Computed values

At the DFT-r2SCAN level, the (110) surface of Y3PdCu2 (P4/mmm) (4.9 Å film) shows an E_vac − EF of 3.06 eV.
According to DFT-r2SCAN, CuPd14Sc (No. 123) has a resistivity–mean free path product along the worst axis of 10.4 ×10⁻¹⁶ Ω m².
According to DFT-r2SCAN, Sc4Nb2In3C3 (C2/c) has a V/N of 17.4 Å³ per atom.
At the DFT-r2SCAN level, ZrRhPd (Cmmm) shows a formation enthalpy of -0.83 eV/atom.
According to DFT-r2SCAN, SnMg2N (No. 166) has an ωp of 5.94 eV, a root mean square (RMS) electron velocity on the Fermi surface of 9.43 ×10⁵ m/s, a ρ0 × λ of 15.6 ×10⁻¹⁶ Ω m², a minimum plasma energy ħω_p of 2.41 eV, a ħω_p (max) of 7.07 eV and a product of resistivity and electron mean free path along the most favourable axis of 11.8 ×10⁻¹⁶ Ω m².
According to DFT-r2SCAN, NbAlO4 (No. 13) (at 300 K) has a median MFP of heat-carrying phonons of 29 nm, a median group speed of heat-conducting phonon modes of 3.9 km s⁻¹ and a median heat-carrier lifetime of 6.2 ps.
According to HSE06 with spin–orbit coupling, the InAs0.125P0.4375Sb0.4375/AlAsSb (Sb content 87.5%) heterojunction (substrate: GaSb(001)) has a barrier height for electrons going from InAs0.125P0.4375Sb0.4375 to AlAs0.125Sb0.875 of 0.954 eV, a barrier height for holes going from InAs0.125P0.4375Sb0.4375 to AlAs0.125Sb0.875 of 0.141 eV, a calculated energy gap of InAs0.125P0.4375Sb0.4375 of 0.414 eV and a calculated energy gap of AlAs0.125Sb0.875 of 1.508 eV.
According to HISS, ZnSiN2 (No. 122) (+2% biaxial strain in the (110) plane) (remark: without LO-TO splitting) has a highest Γ-point phonon frequency of 907 cm-1.
According to DFT-r2SCAN, Ag5Zn5Ga2 (C2/m) has an interband imaginary permittivity ε″ at 0.5 eV of 92, an interband imaginary permittivity ε″ at 0.75 eV of 70, an interband imaginary permittivity ε″ at 1 eV of 58, an interband imaginary permittivity ε″ at 1.25 eV of 45, an interband imaginary permittivity ε″ at 1.5 eV of 32 and an interband imaginary permittivity ε″ at 2 eV of 18.
At the DFT-r2SCAN level, SrAg2F6 (P21/m) shows a V/N of 14.8 Å³ per atom.
According to DFT-r2SCAN, Al3Ir (No. 194) has a shortest Ir–Al distance of 2.47 Å.
According to DFT-HSE06, a random solid solution of As2Te2.667Se0.333 (No. 12) has a calculated Eg (with SOC) of 0.74 eV, a calculated lowest direct bandgap of 0.90 eV and a calculated bowing parameter b of the energy gap of 0.19 eV.
At the DFT-r2SCAN level, CoCaSi2 (No. 11) shows a calcium 3d density of states at the Fermi energy per eV per calcium atom of 0.23, a cobalt 3d density of states at the Fermi energy per eV per cobalt atom of 0.50 and a silicon 3p density of states at the Fermi energy per eV per silicon atom of 0.20.
According to r2SCAN+rVV10, C4H3Cl4O4Rb (No. 2) has an electron effective mass parallel to the layers of 9.0 m0, an electron DOS effective mass of 9.4 m0, a NC (300 K) of 7.3e+20 cm^-3, an energy separation between the two lowest conduction bands of 0.01 eV, a mh of 12 m0 and an in-plane hole effective mass of 14 m0.
At the vdW-DF2 level, W2ZrS8 (No. 164) shows a V/N of 28.4 Å³ per atom.
According to r2SCAN+rVV10 with HSE06 band edges, a F_Te center in NbAu3Te4 (No. 215) (in the growth that favours it most) has a defect formation energy at mid-gap of 2.39 eV.
At the r2SCAN+U level, PuNi2O6 (No. 58) shows a resistivity–mean free path product along the worst axis of 174 ×10⁻¹⁶ Ω m² and a charge-current spin polarization Pj of 100 %.
According to r2SCAN+U, Mn2IrO6 (Pnnm) has a maximum magnetic moment on an individual atom of 2.92 μB, a μ0M of 0.67 T, a magnitude of the spin polarisation P at the Fermi energy of 39 % and an energy of the lowest non-ferromagnetic order relative to the ferromagnetic state of 33 meV per magnetic atom.
At the r2SCAN+rVV10 shifted to the HSE06 gap level, TcI2F2 (No. 71) shows a calculated absorption edge offset above Eg of 0.35 eV, an optical absorption edge at 10 μm⁻¹ (direct transitions only) of 2.73 eV, an α at 589 nm (direct transitions only) of 0.87 per μm and a η_max of an ideal 0.5 μm thick solar cell (direct transitions only) of 16.7 %.
According to r2SCAN and r2SCAN+rVV10, ordered Mg0.5Cd0.25Zn0.25Se (No. 121) (remark: signs depend on the cell's orientation) has a r63 Pockels coefficient of 1.83 pm/V and a r41 Pockels coefficient of 1.67 pm/V.
At the DFT-HSE06 level, CoK3Rb3F8 (No. 166) shows a maximum absolute site-projected moment within Co spheres of 2.68 μB.
At the DFT-HSE06 level, NpInPb2Br8 (No. 10) shows a calculated lowest direct bandgap of 2.95 eV.
According to DFT-r2SCAN, NiNaIO6 (No. 149) has an ε_inf of 4.84, a phonon contribution to the static permittivity of 3.63, a refractive index n of 2.20, a birefringence δ of 0.784, a sub-bandgap reflectance of 0.141 and an αe of 14.7 Å³ per formula unit.
According to DFT-r2SCAN, GaMoO4 (No. 65) has a minimum optical phonon frequency ω_min at the Γ point (imaginary modes negative) of 114.2 cm-1.